| formula | symmetry | theory | result |
|---|---|---|---|
| monoclinic Ga4Se3S | Cm | r2SCAN+D3(BJ) | volume of the unit cell 756.9 Å³; number of formula units Z 4 |
| tetragonal Cu5Ni4 | I4/mmm | r²SCAN | unit cell volume 197.1 Å³; number of atoms in the cell 18 |
| trigonal TiBe3MgB3P3O18 | P31c | HSE | conventional cell volume (Z = 2) 609.0 Å³ |
| tetragonal HfPbO2S | P4/mmm | r²SCAN | unit-cell volume 87.19 Å³; number of formula units Z 1 |
| hexagonal Al3Y3Si2B | P-62m | r²SCAN | conventional cell volume (Z = 1) 165.4 Å³; volume per atom 18.38 Å³ |
| monoclinic Zr2Hf2Se7Te | Pm | HSE06+D3 | unit cell volume 317.8 Å³; number of formula units Z 1 |
| tetragonal Th3Ni4O4 | I4/mmm | r²SCAN | unit cell volume 333.5 Å³; number of formula units Z 2; volume per atom 15.16 Å³ |
| monoclinic TaHfTe4 | P2/m | r2SCAN+rVV10 | unit cell volume 176.8 Å³; number of formula units Z 1 |
| orthorhombic NbTiGe2Si2 | F222 | PET-MAD-S 1.6 (machine-learned potential) | unit cell volume (24 atoms) 362.8 Å³ |
| trigonal ZnCdO2 | P3m1 | MACE-MPA-0 (machine-learned potential) | conventional cell volume 175.2 Å³; number of atoms in the cell 12 |
| orthorhombic Pb3Sn4InCo4 | Amm2 | GGA-PBEsol | volume of the unit cell (24 atoms) 447.1 Å³; volume per atom 18.63 Å³ |
| CdHg4S5 | Imm2 | Stillinger-Weber (force field) | cell volume 501.4 Å³; number of formula units Z 2 |
| rhombohedral ZnNi2Y | R-3m | TPSS | unit cell volume (hexagonal axes, 12 atoms) 193.2 Å³ |
| monoclinic Co4NaO5 | Pm | r2SCAN+U | unit cell volume 190.8 Å³; number of atoms in the cell 20; volume per atom 9.540 Å³ |
| monoclinic InAlSc2Y2P6 | P2/m | r²SCAN | volume of the conventional unit cell 243.1 Å³; number of formula units Z 1; volume per atom 20.26 Å³ |
| monoclinic lithium gallium oxide (LiGaO2) | Cm | HSE | unit cell volume (56 atoms) 599.2 Å³ |
| hexagonal SrBa3H6N2Se12 | P-6 | r²SCAN | unit cell volume 576.1 Å³; number of atoms in the cell 24 |
| rhombohedral Cu3PO4F3 | R3 | r2SCAN+U | volume of the conventional unit cell (hexagonal axes) 475.5 Å³; number of formula units Z 3 |
| GeSi3As | P-3m1 | r2SCAN+D4 | unit-cell volume (10 atoms) 206.8 Å³; volume per atom 20.68 Å³ |
| tetragonal Mn2ThSi2 | I4/mmm | r²SCAN | conventional cell volume (10 atoms) 176.5 Å³; volume per atom 17.65 Å³ |
| tetragonal GeSi3 | P-4m2 | MACE-MPA-0 (machine-learned potential) | unit-cell volume 84.27 Å³; number of formula units Z 1 |
| trigonal BiGeTe3 | P-31m | optB86b-vdW | volume of the conventional unit cell 337.2 Å³; number of atoms in the cell 10 |
| monoclinic Cd2Si2As3P | C2 | B3LYP | unit cell volume 388.3 Å³; number of atoms in the cell 16; volume per atom 24.27 Å³ |
| tetragonal Ir4Re | I4/m | r²SCAN | unit-cell volume 142.6 Å³; number of formula units Z 2 |
| Zr4Ti3Co2 | C2/m | r²SCAN | unit cell volume (Z = 2) 335.0 Å³ |
| rhombohedral SiSbSe3 | R-3 | r2SCAN+D3(BJ) | volume of the unit cell (hexagonal axes) 790.3 Å³; number of atoms in the cell 30 |
| orthorhombic ZnPdLa | Pnma | HSE | unit cell volume (Z = 4) 262.9 Å³ |
| hexagonal Cr3GeTe3 | P63/m | r²SCAN | unit cell volume 348.6 Å³; number of atoms in the cell 14 |
| trigonal Ge3C | P3m1 | PET-OMat-S (machine-learned potential) | unit cell volume 70.33 Å³; number of formula units Z 1; volume per atom 17.58 Å³ |
| orthorhombic PbTeF6 | Fdd2 | r²SCAN | unit cell volume (128 atoms) 1942 Å³ |
| orthorhombic CoTiSi | Pnma | GGA-PBEsol | unit cell volume 151.6 Å³; number of atoms in the cell 12; volume per atom 12.63 Å³ |
| Ta3VN4 | P-6m2 | SG4 | unit cell volume 81.05 Å³; number of atoms in the cell 8 |